{"formula": "Ca2IrCuGa", "sg": "Imm2, #44", "xc": "r²SCAN", "nearest-neighbour bond length d(Ir–Ga) [angstrom]": 2.47, "nearest-neighbour bond length d(Cu–Ga) [angstrom]": 2.55, "nearest-neighbour bond length d(Ca–Cu) [angstrom]": 3.03}
{"formula": "Y2Cr2C3", "sg": "C2/m, #12", "xc": "r²SCAN", "Drude plasma frequency [eV]": 2.19, "root mean square (RMS) electron velocity on the Fermi surface [×10⁵ m/s]": 2.65, "minimum unscreened plasma frequency [eV]": 1.50, "largest principal plasma frequency [eV]": 3.01}
{"formula": "NiGeF6", "sg": "P-31c, #163", "xc": "r²SCAN+U", "conduction-band effective mass [m₀]": 13.00}
{"formula": "RhPtCuGa", "sg": "F-43m, #216", "xc": "r²SCAN", "elastic constant C11 [GPa]": 269, "elastic constant C12 [GPa]": 190, "elastic constant C44 [GPa]": 105}
{"formula": "Dy2O3", "sg": "Ia-3", "case": "interstitial Ru", "xc": "r²SCAN with HSE06 band edges", "remark": "further charges may be stable", "FWHM at 300 K of the luminescence from hole capture by a centre of charge +1 [eV]": 0.72}
{"formula": "CaLaO(BO3)", "sg": "Pnma, #62", "xc": "r²SCAN", "2p orbital population per O atom (occupied states)": 5.0, "occupied O 2p band centre relative to the VBM [eV]": -2.11}
{"formula": "LiYH4", "sg": "P2_1/m, #11", "xc": "HSE", "calculated minimum direct band gap [eV]": 1.72, "calculated band gap in the presence of spin-orbit coupling [eV]": 0.95}
{"formula": "PuB2O6", "sg": "C2, #5", "xc": "r²SCAN+rVV10 shifted to the HSE06 gap", "index of refraction at 51° to the a-axis for a wavelength of 589 nm": 1.75, "refractive index along the b axis at 589 nm": 1.80, "refractive index at 589 nm at 32° to the c axis": 1.91}
{"formula": "Tb3CuSiSe7", "sg": "P63", "case": "interstitial H, in the growth that favours it most", "xc": "r²SCAN with HSE06 band edges", "remark": "further charges may be stable", "E_form at the VBM (q = +1) [eV]": 0.96, "E_form at the VBM (q = -1) [eV]": 2.96}
{"formula": "Ba2Sr3Mg4", "sg": "P-3m1", "xc": "r²SCAN", "average atomic basin volume of barium from Bader analysis [Å³]": 38.0, "average atomic basin volume of strontium from Bader analysis [Å³]": 29.0, "average atomic basin volume of magnesium from Bader analysis [Å³]": 52.6}
{"formula": "Fr2NaHoBr6", "sg": "Fm-3m, #225", "xc": "r²SCAN+rVV10", "remark": "4f levels left out", "E above hull [meV/atom]": 0.0, "theoretical density [g/cm^3]": 5.22, "formation enthalpy with spin-orbit coupling [eV atom⁻¹]": -2.084}
{"formula": "RbFe2SnBr8", "sg": "P1, #1", "xc": "r²SCAN+U+rVV10 shifted to the HSE06 gap", "calculated E_onset − E_g [eV]": 0.05, "threshold energy for direct absorption of 10 per micrometer [eV]": 2.99, "α_direct at λ = 589 nm [per μm]": 0.72, "photovoltaic efficiency limit of a 0.5 μm film from direct optical transitions [%]": 17.3}
{"formula": "BaNiSn", "sg": "Pnma, #62", "xc": "r²SCAN", "average atomic basin volume of barium from Bader analysis [Å³]": 29.7, "average atomic basin volume of nickel from Bader analysis [Å³]": 19.6, "average atomic basin volume of tin from Bader analysis [Å³]": 35.8}
{"formula": "vanadium diantimonide", "sg": "Fddd, #70", "xc": "r²SCAN", "density of states at the Fermi energy including spin-orbit interaction [per eV per atom]": 0.36}
{"formula": "CoSbS3", "sg": "Pnma, #62", "case": "interstitial hydrogen atom (H_i), in the growth that favours it most", "xc": "r²SCAN with HSE06 band edges", "E_form at the VBM (q = +1) [eV]": 0.41, "E_form at the VBM (q = 0) [eV]": 1.33}
{"formula": "a-HfSiO4 with a Pt3Y overlayer", "xc": "r²SCAN", "remark": "a learned potential made the glass", "metal work function after separation from the dielectric [eV]": 3.39, "W_sep (unrelaxed) [J/m^2]": 1.61}
{"formula": "rock-salt germanium carbide", "sg": "Fm-3m, #225", "xc": "MS2", "remark": "doubtful: it includes the strain energy of another functional's geometry", "energy difference ΔE with respect to the R3m phase [meV/atom]": 820.6}
{"formula": "FePt(001) (P4/mmm) grown on SiGe(110) (F-43m)", "xc": "r²SCAN+rVV10", "minimum interfacial distance [angstrom]": 2.35, "interface dipole potential step ΔV [eV]": -0.354}
{"formula": "Tl2OsCOBr2F3", "sg": "P2_1/c, #14", "xc": "r²SCAN+rVV10", "calculated band gap [eV]": 1.2}
{"formula": "SrLa2Se4", "sg": "I-42d, #122", "xc": "HSE", "calculated band gap [eV]": 2.6}
{"formula": "indium antimonate", "sg": "P2_1/c, #14", "xc": "HSE", "calculated band gap [eV]": 2.7}
{"formula": "YOsB2", "sg": "Pnma, #62", "xc": "r²SCAN", "V/N [Å³/atom]": 12}
{"formula": "Ca2YSbO6", "sg": "R-3", "xc": "r²SCAN", "highest LO frequency of the IR-active modes [cm-1]": 730}
{"formula": "LiIn(CO3)2", "sg": "R-3, #148", "xc": "r²SCAN", "E_form [eV atom⁻¹]": -1.8}
{"formula": "Sr3Al2O5Cl2", "sg": "P2_12_12_1, #19", "xc": "r²SCAN", "average Sr Bader charge [e]": 1.63, "average Al Bader charge [e]": 2.56, "average O Bader charge [e]": -1.67, "average Cl Bader charge [e]": -0.84}
{"formula": "TiGeO4", "sg": "Cmmm, #65", "case": "neutral germanium vacancy defect (Vac_Ge), Ge-rich", "xc": "r²SCAN", "formation energy E_f [eV]": 10.0}
{"formula": "Rb2MnSnS4", "sg": "I-4", "xc": "HSE", "calculated band gap [eV]": 2.8}
{"formula": "La2AgSi", "sg": "Amm2, #38", "xc": "r²SCAN", "nearest-neighbour bond length d(Ag–Si) [angstrom]": 2.75, "nearest-neighbour bond length d(La–Si) [angstrom]": 3.20, "nearest-neighbour bond length d(La–Ag) [angstrom]": 3.22}
{"formula": "Rb3VCl7", "sg": "P4/mbm", "xc": "r²SCAN+U+rVV10", "valence band effective density of states N_v at 300 K [cm⁻³]": 4.4e+20, "splitting between the top valence band and the next same-spin band [eV]": 0.00, "depth of the opposite-spin valence-band top below the VBM [eV]": 0.12}
{"formula": "ordered Mg1.5Hg1.5Pd", "sg": "P-62m, #189", "xc": "r²SCAN", "interband imaginary permittivity ε″ at 3 eV": 6.3, "interband imaginary permittivity ε″ at 5 eV": 3.6}
{"formula": "LaNiTeO6", "sg": "C2, #5", "xc": "r²SCAN+U", "E above hull [meV/atom]": 0.0, "theoretical density [g/cm^3]": 5.90, "formation enthalpy with spin-orbit coupling [eV atom⁻¹]": -1.973}
{"formula": "Au4MnS4", "sg": "I-42m, #121", "xc": "r²SCAN+rVV10", "density of states within about 0.2 eV of the Fermi energy [states/eV per atom]": 0.487, "spin polarisation in the vicinity of the Fermi level [%]": 33.24, "maximum local spin moment [μ_B]": 4.106}